{"compound": "Mn5Rh6Al", "space_group": "Cmmm", "method": "r2SCAN meta-GGA", "unit cell volume (Z = 2) [Å³]": 332.6, "volume per atom [Å³]": 13.86}
{"compound": "Ti₄CN₃", "space_group": "P3̄m1", "method": "r2SCAN-L", "unit cell volume (Z = 1) [Å³]": 77.78}
{"compound": "Nd₃Ge₂Si₄N₁₁", "space_group": "P4bm", "method": "r2SCAN meta-GGA", "unit cell volume (Z = 2) [Å³]": 517.2}
{"compound": "In₂Al₃As₄Bi", "space_group": "I4̄m2", "method": "r2SCAN meta-GGA", "unit cell volume [Å³]": 533.9, "number of atoms in the cell": 20, "volume per atom [Å³]": 26.69}